First-principles data

## FeCo2Ni2Zn (space group P4/mmm)
r2SCAN results
largest atomic moment: 2.94 μB
magnetisation: 0.00 T
size of the spin polarisation at Fermi level: 0.00 %
lead of parallel spins over the best other order: -5 meV per magnetic atom

## BaAl2Sb2O7 (space group R32)
r2SCAN results
mean electron effective mass: 0.89 electron masses

## CaZrSb (space group I4/mmm)
r2SCAN+rVV10 results
volume: 26.6 Å³ per atom

## Sr11(CN2)2N6 (space group P42/mnm)
r2SCAN results
calculated least direct gap: 0.87 eV

## Cd5ZnS3Te3 (space group Cm)
Stillinger-Weber (force field) results
bulk modulus: 53 GPa

## LaNbGa (space group P4/nmm)
r2SCAN results
remark: metallic, and in good metals electrons carry most of the heat
bulk over shear modulus: 2.33
longitudinal sound speed: 3.35 km/s
transverse sound speed: 1.75 km/s
mean sound speed: 1.96 km/s
Debye temperature: 200 K
minimum lattice thermal conductivity: 0.45 W/(m K)

## KPbSnBr5 (space group C2/c)
r2SCAN+rVV10 results
calculated least direct gap: 2.97 eV
calculated band gap with spin-orbit coupling: 2.23 eV

## Ti2CoPb (space group F-43m)
SevenNet-0 (machine-learned potential) results
lowest optical phonon at the zone centre (negative if imaginary): 77.78 cm⁻¹

## WSSe on WSeTe
r2SCAN+rVV10 with HSE06 band edges results
electron barrier from the lower sheet into the upper: -0.149 eV

## ZnNbCu4 (space group F-43m)
HSE06 results
lowest optical phonon at the zone centre (negative if imaginary): 71.20 cm⁻¹

## Tl2SbBi (space group Ima2)
PBEsol results
density of states within about 0.4 eV of the Fermi level: 0.213 states/eV per atom
energy relative to the P-4m2 order: 0.261 meV/atom

## FeSb2F8 (space group P-1)
r2SCAN+U+rVV10 results
formation energy: -2.48 eV per atom

## Re(0001)/CaWO4(001) interface
r2SCAN+rVV10 results
remark: this method failed a lab check: a work of adhesion's change between two substrates
work of separation: 1.03 J/m²
work of adhesion (at most twice the metal's surface energy): 1.03 J/m²
contact angle: 133 degrees

## P63mc MgTe(10-10)/Pnma YF3(101) interface
r2SCAN+rVV10 with HSE06 band edges results
valence offset (film less substrate): 5.91 eV
conduction offset (film less substrate): -1.29 eV

## Hf2Co (space group C2/m)
r2SCAN results
resistivity times mean free path along worst axis: 27.4 ×10⁻¹⁶ Ω m²

## Ba2Si3O8 (dibarium trisilicate) (space group P21/c), T/K = 600
r2SCAN results
lattice thermal conductivity (a): 1.0 W/(m K)
lattice thermal conductivity (b): 1.6 W/(m K)
lattice thermal conductivity (c): 0.90 W/(m K)

## Na5SrTaP4 (space group Cc)
r2SCAN results
volume: 25.0 Å³ per atom

## Sr2CaP4 (space group Fdd2), (010) surface, 8.6 Å film
SCAN results
surface electron affinity: 2.01 eV

## Bi2Ge0.25Mn0.75Te4 (space group R-3m), configurationally random alloy
r2SCAN+rVV10 results
mean sizes of spin moments in atomic spheres (Mn): 4.46 μB

## Na8Cu5O10 (space group Cm)
r2SCAN results
volume: 13.0 Å³ per atom

## InTi4Te8 (space group R3m)
r2SCAN+rVV10 results
net magnetic moment: 0.00 μB per atom

## Ba16Re6O37 (space group C2/m)
r2SCAN shifted to the HSE06 gap results
refractive index at long wavelengths: 2.17
electronic permittivity: 4.70
refractive index at 589 nm: 2.27
birefringence at long wavelengths: 0.030
birefringence at 589 nm: 0.037
onset of direct absorption at 1 per μm: 3.28 eV

## ordered Hg0.25Cd0.75S (space group Pmn21), temperature: 300, mass of: Hg, mass: 112.4
Boltzmann equation in r2SCAN, with Hg's mass set to 112.4 results
share of the lattice thermal conductivity that is tunnelling between modes at 300 K by the Boltzmann equation in r2SCAN, with one element's mass changed: 4.91 %
share of the heat-carrying phonons' scattering that is by four-phonon collisions at 300 K by the Boltzmann equation in r2SCAN, with one element's mass changed: 39.9 %
free path beyond which half of the heat is carried at 300 K by the Boltzmann equation in r2SCAN, with one element's mass changed: 54.5 nm
lattice thermal conductivity along a at 300 K by the Boltzmann equation in r2SCAN, with one element's mass changed: 3.15 W/(m K)
lattice thermal conductivity along b at 300 K by the Boltzmann equation in r2SCAN, with one element's mass changed: 3.37 W/(m K)
lattice thermal conductivity along c at 300 K by the Boltzmann equation in r2SCAN, with one element's mass changed: 3.49 W/(m K)

## Nb2MoSe6 (space group P-1)
GFN1-xTB (tight binding) results
remark: doubtful: it relaxed to a cell whose proportions differ from the given one's by over 8%
density of states within about 0.4 eV of the Fermi level: 0.639 states/eV per atom

## TiV2Ru3 (space group P4/mmm)
r2SCAN results
cohesive energy: 5.95 eV/atom

## CaFeO2I (space group C2/m)
r2SCAN+U results
nearest neighbours (Fe–O): 1.89 Å
nearest neighbours (Ca–O): 2.30 Å
nearest neighbours (Ca–I): 3.18 Å

## La3MnPd12 (space group P4/mmm)
r2SCAN results
electrons per atom (filled shells, La 5d): 2.2
band centre from the Fermi level (filled shells, La 5d): -2.96 eV
electrons per atom (filled shells, La 4f): 0.3
band centre from the Fermi level (filled shells, La 4f): -2.39 eV
electrons per atom (filled shells, Mn 3d): 5.4
band centre from the Fermi level (filled shells, Mn 3d): -2.98 eV

## Mg3Te4O11 (space group P-1)
r2SCAN shifted to the HSE06 gap results
refractive index at 589 nm (at 39° from a): 1.96
refractive index at 589 nm (at 48° from c): 2.09
refractive index at 589 nm (at 28° from b): 2.10

## LiCuScF6 (space group P42nm)
HSE06 results
calculated band gap: 4.54 eV

## K3NaCr2Cl9 (space group P-3m1)
r2SCAN with spin–orbit coupling results
orbital moments (spins along [1 0.50 −0.55], Cr): -0.025 μB
orbital moments (spins along [1 0.50 0.90], Cr): -0.018 μB

## La7Pt3(0001) slab (space group P63mc), La-terminated, with 3 La beneath
r2SCAN results
work function: 2.71 eV

## Y4RuNi3 (space group I4/mmm), I4/mmm ordered phase, 50% dissimilar pairs
WC results
remark: doubtful: it includes the strain energy of another functional's geometry
formation energy: -0.35 eV per atom